| crystal | space group | theory | unit-cell volume (2 atoms) [Å³] |
|---|---|---|---|
| AgRu | Pm-3m, #221 | PET-OMat-S (machine-learned potential) | 31.32 |